Formula & Method & Remark & Electron barrier [eV] & Hole barrier [eV] \\
\hline
cubic TiN(100) deposited on orthorhombic Sr$_{3}$Sn$_{2}$O$_{7}$(100) & r2SCAN+rVV10 with HSE06 band edges & this method failed a lab check: a barrier's change between two metals on one substrate & -0.278 & 4.41 \\
fcc Al(100) deposited on antiperovskite Na$_{3}$OCl(100) & r2SCAN+rVV10 with HSE06 band edges & this method failed a lab check: a barrier's change between two metals on one substrate & -0.07 & 3.73 \\